Calculated properties

crystal  space group  system  functional  remark  result
Ag4Mn3Te8  R-3m  -  r2SCAN+rVV10  -  V/N 26.5 Å³/atom
Nb2VRu9  P4/mmm  -  r2SCAN  -  interband part of Im ε(ω) at a photon energy of 0.5 eV 134; interband part of Im ε(ω) at a photon energy of 0.75 eV 68; interband part of Im ε(ω) at a photon energy of 1 eV 55; interband part of Im ε(ω) at a photon energy of 1.25 eV 40; interband part of Im ε(ω) at a photon energy of 1.5 eV 36; interband part of Im ε(ω) at a photon energy of 2 eV 35
zinc blende GaN  F-43m  -  r2SCAN  -  net magnetization 0.00 Bohr magnetons per atom
Ag2HgSiSe2S2  Fmm2  Se vacancy  r2SCAN with HSE06 band edges  further charges may be stable  (2+/0) CTL above the VBM 0.31 eV; (2+/0) CTL below the CBM 0.75 eV
Sc3CoPb3Ge2  P-62m  -  HSE06  -  formation energy from the elements -0.27 eV/atom
V2O3  C2/c  (11-1) surface, on: cation  r2SCAN+U  -  energy change upon CO adsorption on a metal or metalloid ion -0.92 eV; energy change upon H2O adsorption on a metal or metalloid ion -1.19 eV; CO adsorption energy minus H2O adsorption energy on a metal/metalloid cation 0.28 eV
La4CuAg3  P4/mmm  -  r2SCAN  -  G 18.6 GPa; E 50.2 GPa; Poisson ratio (ν) 0.35; mass density 7.29 g cm⁻³; bulk modulus 54.4 GPa; universal anisotropy index A^U 0.20
Mg4Pd2Au3  C2/m  -  r2SCAN  -  C11 148 GPa; C12 96.0 GPa; C13 70.9 GPa; C22 142 GPa; C23 84.6 GPa; C33 162 GPa